1. CsRbAu2Cl6 (space group I-4m2): r²SCAN+rVV10 volume of the unit cell (20 atoms) 570.6 Å³
2. GaMo3O6 (space group Ia-3): r²SCAN+U unit cell volume (80 atoms) 941.6 Å³, volume per atom 11.77 Å³
3. K2O2 (space group Cmce): vdW-DF-cx unit cell volume (Z = 4) 300.5 Å³
4. Co2B (space group I4/mcm): HSE06 (remark: doubtful) unit cell volume (Z = 4) 104.1 Å³, volume per atom 8.674 Å³
5. Zn2PN3 (space group Cmc21): RPBE volume of the unit cell (Z = 4) 264.7 Å³, volume per atom 11.03 Å³
6. SnPbGe2 (space group Pm): PBEsol unit-cell volume 238.5 Å³, number of formula units Z 2
7. Na2MnGe2Se6 (space group I4/mcm): AM05 cell volume V 1170 Å³, number of atoms in the cell 44
8. Li11Ti5O16 (space group P-1): r2SCAN unit cell volume 563.2 Å³, number of atoms in the cell 64
9. IrPb2 (space group Fm-3m): PBEsol unit-cell volume (12 atoms) 286.6 Å³
10. Na2Ti4O9 (space group P21/m): r2SCAN conventional cell volume (30 atoms) 379.2 Å³
11. MgTl2HfTe4 (space group I-42m): PET-OMAD-S (machine-learned potential) volume of the conventional unit cell (Z = 2) 505.3 Å³
12. Sc3Pt3SiP2 (space group P-62m): r2SCAN unit-cell volume (Z = 1) 142.3 Å³, volume per atom 15.81 Å³
13. CuAl2Si2As5 (space group P1): r2SCAN volume of the conventional unit cell 214.5 Å³, number of atoms in the cell 10
14. Al5BiP4 (space group Pca21): r²SCAN+rVV10 volume of the conventional unit cell 1762 Å³, number of atoms in the cell 80
15. Sr (space group Fm-3m): r2SCAN unit-cell volume (4 atoms) 227.1 Å³
16. MgAu2SiTe4 (space group I-42m): PBE0 unit cell volume 486.5 Å³, number of atoms in the cell 16
17. Y3C (space group Immm): HISS unit cell volume (8 atoms) 207.5 Å³
18. face-centered cubic Ti: PBE volume of the conventional unit cell (4 atoms) 69.60 Å³
19. ZnInON (space group Pca21): r2SCAN volume of the conventional unit cell 218.9 Å³, number of atoms in the cell 16, volume per atom 13.68 Å³
20. PbLa2TiO6 (space group P21/c): HSE06 conventional cell volume (Z = 2) 292.1 Å³
21. face-centered cubic Ag: PBE (remark: doubtful) cell volume V 71.22 Å³, number of atoms in the cell 4
22. RbBr (space group R3m): PBEsol cell volume V (hexagonal axes, Z = 6) 481.3 Å³, volume per atom 40.11 Å³
23. PtAuPd2Zn4 (space group Pmmm): PBE unit cell volume (Z = 1) 118.7 Å³
24. Fe4Rh5 (space group I4/mmm): r2SCAN unit cell volume (18 atoms) 240.5 Å³, volume per atom 13.36 Å³
25. Ca5MgSe6 (space group P-62m): vdW-DF-cx volume of the unit cell 366.0 Å³, number of formula units Z 1
26. Ta3TiW4 (space group Cmmm): r2SCAN unit cell volume 265.5 Å³, number of atoms in the cell 16, volume per atom 16.59 Å³
27. W2Ru3Os3 (space group Pm): r2SCAN unit-cell volume (Z = 1) 114.0 Å³, volume per atom 14.25 Å³
28. MnWSiS6 (space group P3m1): r²SCAN+rVV10 conventional cell volume (9 atoms) 164.2 Å³
29. Cu2HgSnS3Te (space group Cm): r2SCAN unit cell volume 374.2 Å³, number of atoms in the cell 16
30. BaHfP2 (space group R-3m): LDA cell volume (hexagonal axes, 12 atoms) 277.5 Å³, volume per atom 23.13 Å³
31. PbZnSeTe (space group R3m): PBE unit cell volume (hexagonal axes) 416.8 Å³, number of formula units Z 3
32. Ti5Te8 (space group C2/m): MACE-MPA-0 (machine-learned potential) cell volume 681.8 Å³, number of formula units Z 2, volume per atom 26.22 Å³